r²SCAN run on θ-Al2O3 [#12], Ga dopant on an Al site (Ga_Al) (remark: at or just beyond a band edge in HSE06) finished: acceptor ionization energy (0/-) = 5.92 eV
r²SCAN run on Rb2K3TlF6 [C2/m] finished: energy separation ΔE to the next valence band = 1.36 eV
r²SCAN run on Rb5AgP2 [#166], neutral Ag monovacancy (V_Ag), Ag-rich limit finished: ΔE_f = 1.5 eV
r2SCAN+rVV10 with HSE06 band edges run on R-3m CdCl2(0001)/P4_2/mnm MnF2(100) heterointerface finished: ΔE_v (CdCl2 relative to MnF2) = -1.50 eV, ΔE_c (CdCl2 relative to MnF2) = -1.45 eV
PBEsol, with the gap widened to HSE06's run on Li2HgSiTe4 [#121] finished: electronic dielectric constant with a scissor shift to the HSE06 band gap = 7.5, ε_static (E_g widened to the HSE06 value) = 11.8
r2SCAN+rVV10 run on Fr4KCl5 [#71] finished: average Fr Bader charge = 0.86 e, average K Bader charge = 0.87 e, average Cl Bader charge = -0.86 e
r2SCAN with HSE06 band edges run on alpha-CaF2, Cl dopant on a F site (Cl_F), growth conditions giving the lowest defect formation energy finished: formation energy E_f of the defect with charge +1 for a Fermi level at the top of the valence band = -0.08 eV
r2SCAN+rVV10 run on Cr3MoSe8 [#6], 300 K (remark: metallic, and in good metals electrons carry most of the heat; the lattice part leaves out scattering by electrons, so may be too high) finished: κ_L = 22 W/(m K), isotopically pure lattice thermal conductivity = 23 W/(m K), κ_lat (grain size 100 nm) = 11 W/(m K), thermal diffusivity of the lattice = 12 mm²/s, constant-volume volumetric heat capacity ρc_v = 1.89 MJ/(m³ K), heat-capacity-weighted relative anharmonic linewidth (% of phonon frequency) = 0.62